Calculated properties

## CsSbSiS4 (No. 11)
r2SCAN+rVV10 results
magnitude of C_Q(Sb): 207 MHz
highest zero-field quadrupole resonance frequency of the Sb nuclei: 60.2 MHz
principal EFG component V_zz at the Si site: -2.51 ×10²¹ V/m²
Si quadrupolar asymmetry parameter η_Q: 0.07

## Y2NiCoO6 (P21/c)
r2SCAN+U results
enthalpy of formation: -2.56 eV atom⁻¹